Simulation summary

Q: What does PBEsol give for alpha-CdSO4 (Pmn2_1) (4 GPa) (remark: without LO-TO splitting)?
A: The highest optical phonon frequency at Γ is 1136 cm^-1.

Task: estimate the r2SCAN result for Sc6Ir5Al (Immm).
Answer: Im ε_inter at ħω = 0.5 eV 67, Im ε_inter at ħω = 0.75 eV 117, Im ε_inter at ħω = 1 eV 85, Im ε_inter at ħω = 1.25 eV 39, Im ε_inter at ħω = 1.5 eV 24 and Im ε_inter at ħω = 2 eV 11

Q: What does r2SCAN give for As substituting for S (site 2 of 3) in Cu2ZnSnS3Se (P1) (1 in 12)?
A: The energy of substitution is 1.4 eV.

Q: What does HSE06 with spin–orbit coupling give for valence-band holes in tetragonal AgBiMo4O14 (I4) (remark: The holes are so heavy that they may hop rather than move in bands, which the calculation assumes)?
A: The peak relaxation-time-normalized power factor at 300 K is 0.75 ×10¹⁰ W/(m K² s), the peak relaxation-time-normalized power factor at 600 K is 0.44 ×10¹⁰ W/(m K² s) and the peak relaxation-time-normalized power factor at 900 K is 0.44 ×10¹⁰ W/(m K² s).

Q: What does r2SCAN+rVV10 give for Ca3Bi2O (Cmcm)?
A: The stiffness coefficient c44 is 20.2 GPa, the stiffness coefficient c55 is 18.2 GPa and the stiffness coefficient c66 is 25.5 GPa.

Q: What does HSE06 give for a neutral Si-on-Ge antisite in GeSi3 (Cmcm) (under +2.4% of biaxial strain in the (010) plane, 32-atom cell)?
A: The computed largest eigenvalue gap in the neighborhood of the Fermi level is 0.741 eV and the computed occupied-unoccupied gap is 0.741 eV.

Task: estimate the r2SCAN+rVV10 result for triclinic C9H6N2O2S (P-1).
Answer: mean atoms-in-molecules (AIM) charge on C 0.42 e, mean atoms-in-molecules (AIM) charge on H 0.17 e, mean atoms-in-molecules (AIM) charge on O -1.22 e, mean atoms-in-molecules (AIM) charge on N -1.32 e and mean atoms-in-molecules (AIM) charge on S 0.27 e

Task: estimate the r2SCAN+U result for AcCdCr2O8 (I-4m2).
Answer: density-of-states mass of conduction electrons 2.1 mₑ, CB effective density of states at 300 K 7.7e+19 cm^-3, energy separation to the next conduction band of the same spin 0.18 eV, hole effective mass 12 mₑ, valence-band density-of-states effective mass 9.3 mₑ and valence-band effective DOS at 300 K 7.2e+20 cm^-3

Q: What does r2SCAN+rVV10 give for tetragonal CsCdBi (P4/nmm)?
A: The real part of the dielectric function at 633 nm is 16 and the imaginary permittivity ε″ at 633 nm is 7.7.

Q: What does r2SCAN+rVV10 give for amorphous Ge42Sb24Se23Te11 (remark: a learned potential made the glass; its conductivities tend to be high)?
A: The Cahill-Pohl lower limit to the thermal conductivity at 300 K is 0.36 W/(m K), the high-T Cahill-Watson-Pohl minimum thermal conductivity is 0.37 W/(m K), the longitudinal speed of sound is 2.93 km s⁻¹ and the transverse acoustic velocity is 1.66 km s⁻¹.

Q: What does r2SCAN give for tetragonal Al2CTe (I-42d)?
A: The maximum longitudinal piezoelectric stress coefficient is 0.21 C/m2, the longitudinal piezoelectric d constant maximised over direction is 1.5 pC/N, the largest piezoelectric shear constant d is 4.4 pC/N, the hydrostatic charge coefficient dh (absolute value) is 0.0 pC/N, the maximum g33 over all directions is 12.9 mV m/N and the largest squared thickness coupling factor is 0.2 %.

Task: estimate the PBEsol result for trigonal Ba3Nb2SnO9 (P-3m1).
Answer: computed energy band gap 0.0 eV

Task: estimate the HISS result for rhombohedral Ti2NiAl3 (R-3m) (remark: doubtful: a missing or small moment may come from starting with too little spin, or none).
Answer: DOS within ~0.2 eV of EF 0.501 states/eV per atom

Q: What does rev-vdW-DF2 give for monoclinic TaWPtS6 (Cm)?
A: The E_f is -0.8 eV atom⁻¹.

Q: What does r2SCAN give for tetragonal Mg4CuAg3 (P4/mmm)?
A: The n(Cu 3d) per atom summed over filled states is 9.9, the band center ε_3d − EF of occupied Cu states is -3.08 eV, the n(Ag 4d) per atom summed over filled states is 9.9 and the band center ε_4d − EF of occupied Ag states is -5.42 eV.

Q: What does r2SCAN give for monoclinic Tl2Cu2CrSe4 (C2/m)?
A: The mean atomic volume is 22 Å3/atom.